Calculated properties

When Zn4TeS3 [P-43m] is calculated with WC, the energy of mixing ΔE_mix (reference states: ZnTe and ZnS, both in space group F-43m) is 53.66 meV/atom.